Calculated properties

According to r2SCAN+rVV10, AuSbSe [Cm, No. 8] has a worst-axis resistivity scaling figure of merit ρ_0 × λ of 54.3 ×10⁻¹⁶ Ω m².

According to r²SCAN, PdAl₃ [P2₁/m, No. 11] has a worst-axis resistivity scaling figure of merit ρ_0 × λ of 20.0 ×10⁻¹⁶ Ω m².

At the r2SCAN+rVV10 level, ScTeS [Cmcm, No. 63] shows a worst-axis resistivity scaling figure of merit ρ_0 × λ of 115 ×10⁻¹⁶ Ω m².

At the r²SCAN level, HfAu2Zn3 [P6/mmm] shows a worst-axis resistivity scaling figure of merit ρ_0 × λ of 20.5 ×10⁻¹⁶ Ω m².

At the r²SCAN level, Y₅Zn₂ [C2/c, No. 15] shows a worst-axis resistivity scaling figure of merit ρ_0 × λ of 53.9 ×10⁻¹⁶ Ω m² and a current spin polarization of 22 %.

According to r²SCAN, RhPd₂Zn₃Ga₃ [P6̄2m, No. 189] has a worst-axis resistivity scaling figure of merit ρ_0 × λ of 11.9 ×10⁻¹⁶ Ω m².

At the r²SCAN level, La₂Ag₄Al₅ [Immm, No. 71] shows a worst-axis resistivity scaling figure of merit ρ_0 × λ of 39.5 ×10⁻¹⁶ Ω m².

At the r²SCAN level, CoNi [Pmma, No. 51] shows a worst-axis resistivity scaling figure of merit ρ_0 × λ of 10.4 ×10⁻¹⁶ Ω m² and a current spin polarization of 63 %.

According to r²SCAN, Ba2Ir3PdSb4 [P-4m2] has a worst-axis resistivity scaling figure of merit ρ_0 × λ of 52.5 ×10⁻¹⁶ Ω m².

According to r²SCAN, Y₃IrGa₃Sn₂ [P6̄2m, No. 189] has a worst-axis resistivity scaling figure of merit ρ_0 × λ of 37.1 ×10⁻¹⁶ Ω m².

According to r²SCAN, LaNiRh [Imma, No. 74] has a worst-axis resistivity scaling figure of merit ρ_0 × λ of 19.3 ×10⁻¹⁶ Ω m².

According to r²SCAN, CaPd4Ag8 [I4/mmm] has a worst-axis resistivity scaling figure of merit ρ_0 × λ of 15.0 ×10⁻¹⁶ Ω m².

At the r²SCAN level, Mg₂ZrPd₃ [P4/mmm, No. 123] shows a worst-axis resistivity scaling figure of merit ρ_0 × λ of 18.5 ×10⁻¹⁶ Ω m².

At the r²SCAN level, Sc2RhPd5 [Pbam] shows a worst-axis resistivity scaling figure of merit ρ_0 × λ of 15.3 ×10⁻¹⁶ Ω m².

According to r²SCAN, Sr₄Pt₂Au [R3̄m, No. 166] has a worst-axis resistivity scaling figure of merit ρ_0 × λ of 25.4 ×10⁻¹⁶ Ω m².

According to r²SCAN, Ta₆Mo₅Mn [Immm, No. 71] has a worst-axis resistivity scaling figure of merit ρ_0 × λ of 16.6 ×10⁻¹⁶ Ω m².